Computed values

Fe4MnCo2Pt in P4/mmm was studied in r2SCAN meta-GGA, where its unit cell volume equals 98.97 Å³ and its number of formula units Z equals 1.